Simulation summary

## HfPN3 in C2/c
DFT (r2SCAN) results
occupation n_5d per Hf atom: 2.0
centre of gravity of the occupied Hf 5d states with respect to the top of the valence band: -3.58 eV
occupation n_3p per P atom: 1.3
centre of gravity of the occupied P 3p states with respect to the top of the valence band: -6.23 eV
occupation n_2p per N atom: 4.3
centre of gravity of the occupied N 2p states with respect to the top of the valence band: -3.27 eV

## SrCa7Mn6Al2O20 in P1
r2SCAN+U shifted to the HSE06 gap results
long-wavelength limit of the optical refractive index n∞: 2.06
high-frequency dielectric constant: 4.23
RI at 589 nm: 2.18
Δn (long-wavelength limit): 0.105
birefringence at a wavelength of 589 nm: 0.198
direct absorption onset at α = 1 μm⁻¹: 2.40 eV

## HfN in P63/mmc, neutral N monovacancy, 36-atom cell, N-rich growth conditions
PET-MAD-S 1.6 (machine-learned potential) results
E_form: 3.7 eV

## YCrO4 in I4122
r2SCAN+U shifted to the HSE06 gap results
computed absorption onset relative to the band gap: 0.32 eV
direct absorption onset at α = 10 μm⁻¹: 2.34 eV
coefficient of direct absorption for 589 nm light: 0.00 per μm
theoretical maximum power conversion efficiency of a 0.5 μm thick solar cell from direct absorption: 9.4 %

## RaBe2H6 in C2/c
DFT (r2SCAN) results
me*: 0.53 m_0

## ferroelectric orthorhombic HfO2, Al at the Hf position adjacent to Al at the Hf position
hybrid DFT (HSE06) results
remark: shallow levels aren't counted
most negative thermodynamically stable charge state: -2 e

## CsZnAgSe2 in Cmme
N12 results
orientationally averaged electronic relative permittivity εr,∞: 5.276
long-wavelength index of refraction (isotropic average): 2.297

## YIn(AsO4)2 in I-4m2
DFT (r2SCAN) results
u_rms,∥c(O, 298 K): 0.080 Å
u_rms of O perpendicular to c at 298 K: 0.102 Å

## CuVO(SeO3)2 in P21/c
r2SCAN+rVV10 results
Cu RMS displacement per axis at 0 K: 0.045 Å
V RMS displacement per axis at 0 K: 0.040 Å
Se RMS displacement per axis at 0 K: 0.038 Å
O RMS displacement per axis at 0 K: 0.060 Å

## PbAlO(AsO4) in C2/c
DFT (r2SCAN) results
effective electron mass at 11° to the [101] direction: 0.78 m_0
effective electron mass at 11° to the [10−1] direction: 1.2 m_0
b-axis electron effective mass: 1.6 m_0

## MgSrNF in R3m
DD-r2SCANH results
computed bandgap energy: 3.4 eV

## Rb3GaF6 in P-1
DFT (r2SCAN) results
density of states effective mass for electrons: 0.50 m_0
effective density of states for electrons at room temperature: 8.9e+18 per cm³
energy separation to the next conduction band: 2.69 eV
effective hole mass: 17 m_0
density-of-states mass md* for holes: 12 m_0
valence band effective density of states Nv at room temperature: 9.9e+20 per cm³

## C3H3KO3 in P21/c
r2SCAN+rVV10 results
C46: 1.8 GPa

## InGa2Cl7 in Pna21
r2SCAN+rVV10 results
electric field gradient Vzz at In: 1.80 ×10²¹ V/m²
(Vxx − Vyy)/Vzz at the In site: 0.99
modulus of the indium nuclear quadrupole coupling e²Qq/h: 33.7 MHz
frequency of the uppermost In NQR line: 5.13 MHz

## Cu5SnP in P4/mmm
DFT (r2SCAN) results
ε2 at 0.5 eV excluding the intraband (Drude) term: 52
ε2 at 0.75 eV excluding the intraband (Drude) term: 35
ε2 at 1 eV excluding the intraband (Drude) term: 21
ε2 at 1.25 eV excluding the intraband (Drude) term: 13
ε2 at 1.5 eV excluding the intraband (Drude) term: 13
ε2 at 2 eV excluding the intraband (Drude) term: 12

## CsGeB3O7 in Pna21, on the r2SCAN structure
G₀W₀@r2SCAN results
computed bandgap energy: 8.3 eV
experiment: band gap = 5.76 eV

## AgAlSe2 in P42/m
r2SCAN+rVV10 results
Ag RMS displacement per axis at 0 K: 0.062 Å
Al RMS displacement per axis at 0 K: 0.057 Å
Se RMS displacement per axis at 0 K: 0.049 Å

## Sr3Mg2Ag4 in C2/m
DFT (r2SCAN) results
worst-axis resistivity scaling figure of merit ρ0 × λ: 30.9 ×10⁻¹⁶ Ω m²

## AgScUSe4 in Imma
r2SCAN+rVV10 shifted to the HSE06 gap results
n (E ∥ a, λ = 589 nm): 2.73
refractive index nb at 589 nm: 3.32
refractive index at 589 nm for light polarized along c: 2.94

## Mg2RhIrO8 in Cmmm
DFT (r2SCAN) results
electric field gradient Vzz at Mg: -0.26 ×10²¹ V/m²
(Vxx − Vyy)/Vzz at the Mg site: 0.78
modulus of the magnesium nuclear quadrupole coupling e²Qq/h: 1.25 MHz
frequency of the uppermost Mg NQR line: 0.342 MHz
electric field gradient Vzz at Rh: -3.78 ×10²¹ V/m²

## AgCu3In4Te8 in P1, electron carriers
r2SCAN+SOC results
remark: The undoped crystal's own electrons and holes change the coefficient by 10 μV/K or more up to 10¹⁸ per cm³ at 600 K and up to 10¹⁸ at 900 K, and the second set's often at heavier doping and lower temperature too. Those values hang on the gap, and on giving electrons and holes the same relaxation time. r2SCAN usually makes a gap too narrow. HSE06 gives these bands a gap of 0.75 eV
600 K Seebeck coefficient when doped to 1e+18 carriers per cubic centimeter: -214 μV/K
600 K Seebeck coefficient when doped to 1e+19 carriers per cubic centimeter: -109 μV/K
600 K Seebeck coefficient when doped to 1e+20 carriers per cubic centimeter: -100 μV/K

## Sc4Ru7As6 in Im-3m
DFT (r2SCAN) results
average Bader volume of Sc: 10.2 Å³
average Bader volume of Ru: 16.9 Å³
average Bader volume of As: 17.8 Å³

## CoNiPd14 in Amm2
DFT (r2SCAN) results
mean net atomic charge of Co from Bader analysis: 0.57 e
mean net atomic charge of Ni from Bader analysis: 0.39 e
mean net atomic charge of Pd from Bader analysis: -0.07 e

## InF3 in R-3c
SCAN results
E_form: -2.8 eV atom⁻¹
experiment: formation enthalpy = -1189 kJ/mol